First-principles data

Q: What does DFT-LDA give for β-iron monoboride?
A: The total magnetic moment is 1.09 μB per formula unit.

Q: What does r2SCAN+U give for hexagonal SrMgMo3O8 (space group P63mc)?
A: The total magnetic moment is 0.00 μB per formula unit.

Q: What does r2SCAN+rVV10 give for cubic BN (boron nitride) (space group F-43m)?
A: The total magnetic moment is 0.00 μB per formula unit.

Q: What does DFT (PBEsol) give for Fe2PtPd3Ir2 (space group Pmmm) (remark: another spin order may be lower)?
A: The total magnetic moment is 7.96 μB per formula unit.

Q: What does r2SCAN meta-GGA give for tetragonal Li2CdGeSe4 (space group I-4)?
A: The total magnetic moment is 0.00 μB per formula unit.

Task: estimate the r2SCAN meta-GGA result for hexagonal TaWC2 (space group P-6m2) (remark: the magnetic order is undecided).
Answer: total magnetic moment 0.4 μB per formula unit

Task: estimate the DFT (PBEsol) result for monoclinic FeCoSb4 (space group P2/m).
Answer: total magnetic moment 0.35 μB per formula unit

Task: estimate the r2SCAN meta-GGA result for orthorhombic Sc3Al4 (space group Immm).
Answer: total magnetic moment 0.97 μB per formula unit

Q: What does r2SCAN+rVV10 give for Y2TiSnO6 (space group P-6m2)?
A: The total magnetic moment is 0.00 μB per formula unit.

Q: What does r2SCAN+U give for monoclinic Cu2Ni2Mo3O12 (space group C2/c)?
A: The total magnetic moment is 0.00 μB per formula unit.

Task: estimate the r2SCAN meta-GGA result for LiScRuGe (space group F-43m).
Answer: total magnetic moment 0.00 μB per formula unit

Q: What does r2SCAN meta-GGA give for Cs4Li3F7 (space group C2)?
A: The total magnetic moment is 0.00 μB per formula unit.

Q: What does r2SCAN meta-GGA give for cubic NpCd11 (space group Pm-3m)?
A: The total magnetic moment is 0.00 μB per formula unit.

Task: estimate the DFT (PBE) result for trigonal Mn3AuZn2 (space group P-3m1) (remark: another spin order may be lower).
Answer: total magnetic moment 10.52 μB per formula unit

Task: estimate the r2SCAN meta-GGA result for rhombohedral Mn4Ga (space group R-3m).
Answer: total magnetic moment 0.00 μB per formula unit

Q: What does r2SCAN+rVV10 give for trigonal PtZrIrS5 (space group P3m1)?
A: The total magnetic moment is 0.00 μB per formula unit.

Q: What does r2SCAN meta-GGA give for cubic YCo3B (space group Pm-3m)?
A: The total magnetic moment is 0.00 μB per formula unit.

Task: estimate the HSEsol result for tetragonal Hg4CdSe5 (space group I-4m2).
Answer: total magnetic moment 0.00 μB per formula unit

Q: What does PW91 give for Co2Ge (space group Pnma)?
A: The total magnetic moment is 1.34 μB per formula unit.

Q: What does r2SCAN meta-GGA give for hexagonal Ga3Mo6N4 (space group P-6m2)?
A: The total magnetic moment is 0.00 μB per formula unit.

Q: What does B3LYP give for Cd11Pd(CN2)12 (space group C2/m) (remark: the magnetic order is undecided)?
A: The total magnetic moment is 2.00 μB per formula unit.

Task: estimate the r2SCAN+U result for monoclinic CaFeO(AsO4) (space group C2/c).
Answer: total magnetic moment 0.00 μB per formula unit

Task: estimate the DFT (PBE) result for monoclinic LiFeF4 (space group C2).
Answer: total magnetic moment 1.67 μB per formula unit

Task: estimate the BLYP result for tetragonal CoPt2Zn (space group P4mm) (remark: another spin order may be lower).
Answer: total magnetic moment 1.72 μB per formula unit